First-principles data

HfTaC (P3m1, trigonal) was studied in DFT (r2SCAN), where its lowest optical phonon at the zone centre (negative if imaginary) equals 107.9 cm⁻¹. Within DFT-PBEsol, ZnTe (F-43m) (+1.6% biaxial strain in the (001) plane) is found to have a lowest optical phonon at the zone centre (negative if imaginary) of 180.8 cm⁻¹. Within rigid-ion Morse (force field), MgZnO2 (P-6m2) (-1% uniaxial strain along [1-100]) is found to have a lowest optical phonon at the zone centre (negative if imaginary) of 219.0 cm⁻¹. Within DFT-PBEsol, tin(IV) oxide (SnO2) (I-42d, tetragonal) is found to have a lowest optical phonon at the zone centre (negative if imaginary) of 109.6 cm⁻¹. Within DFT-PBE, LiRhO2 (R-3m, rhombohedral) is found to have a lowest optical phonon at the zone centre (negative if imaginary) of -181.9 cm⁻¹. ordered Nb0.5Ta0.5W (P4/mmm, tetragonal) was studied in DFT-PBE, where its lowest optical phonon at the zone centre (negative if imaginary) equals 137.1 cm⁻¹. Within DFT-PBEsol, TiNi2Pt (Fm-3m, cubic) is found to have a lowest optical phonon at the zone centre (negative if imaginary) of 147.3 cm⁻¹. LiAlSi (F-43m) (+2% biaxial strain in the (110) plane) was studied in MACE-MPA-0 (machine-learned potential), where its lowest optical phonon at the zone centre (negative if imaginary) equals 293.1 cm⁻¹. Within PBE+D3(BJ), MoSeTe (P-6m2) is found to have a lowest optical phonon at the zone centre (negative if imaginary) of 31.47 cm⁻¹. Experimentally, ZnS (phase not stated) has a thermal conductivity of 27 W/(m K) (grade ZnS(m)). Experimentally, ZnS (wurtzite, P63mc) has a thermal conductivity of 27 W/(m K) (in the basal plane). Within DFT-PBEsol, wurtzite zinc monosulfide (P6_3mc, hexagonal) is found to have a lowest optical phonon at the zone centre (negative if imaginary) of 68.74 cm⁻¹, a mean lattice thermal conductivity at 300 K of 42.08 W/(m K), a lattice thermal conductivity across the c axis at 300 K of 41.88 W/(m K) and a mean lattice thermal conductivity at 300 K with a single isotope of each element of 48.08 W/(m K). Within PET-OMat-S (machine-learned potential), TiSi2C3 (P3m1) is found to have a lowest optical phonon at the zone centre (negative if imaginary) of 122.8 cm⁻¹, a mean lattice thermal conductivity at 300 K of 102.6 W/(m K), a lattice thermal conductivity across the c axis at 300 K of 127.5 W/(m K), a lattice thermal conductivity along the c axis at 300 K of 52.76 W/(m K) and a mean lattice thermal conductivity at 300 K with a single isotope of each element of 114.2 W/(m K). Within MACE-MPA-0 (machine-learned potential), Nb2RuC (P6_3/mmc, hexagonal) is found to have a lowest optical phonon at the zone centre (negative if imaginary) of 43.18 cm⁻¹.